{"compound": "a-N₅₇.₁₄Si₄₂.₈₆", "system": "substitutional Mn impurity at the Si site (Mn_Si), mean over sites", "method": "HSE06", "remark": "this method missed its lab check in oxides; a learned potential made the glass", "Et − EV, vertical transition -1 → -2 [eV]": 3.37, "vertical charge transition level below the CBM, charge -1 to -2 [eV]": 0.84, "Et − EV, vertical transition -2 → -1 [eV]": 1.52, "vertical charge transition level below the CBM, charge -2 to -1 [eV]": 2.69}